Compound	Symmetry	Case	Theory	Remark	Result
Ba2CaAl2P4	C2/m	Si on Al's site, in the growth that favours it most	r2SCAN+rVV10 with HSE06 band edges	-	formation energy with Fermi level at valence band top (charge +1) 0.03 eV; formation energy with Fermi level at valence band top (charge 0) 1.03 eV; formation energy with Fermi level at valence band top (charge -1) 2.84 eV
cubic N<sub>12</sub>P<sub>6</sub>SZn<sub>4</sub>	I-43m	V<sub>S</sub>	DD-RSH-CAM	further charges may be stable	transition level above valence band (+2/0) 3.41 eV; transition level below conduction band (+2/0) 3.44 eV; transition level above valence band (0/-2) 5.19 eV; transition level below conduction band (0/-2) 1.65 eV